DFT results

MnHg3O2F6 (P-3m1) was studied in HSE, where its computed Eg^dir equals 3.78 eV and its computed Eg (with SOC) equals 3.69 eV.
Cr4Cu2CaBa4F28 (C2) was studied in r2SCAN+U, where its C44 equals 9.2 GPa, its C55 equals 19.4 GPa, its C66 equals 28.0 GPa, its C15 equals -2.4 GPa, its C25 equals -0.6 GPa and its C35 equals -1.2 GPa.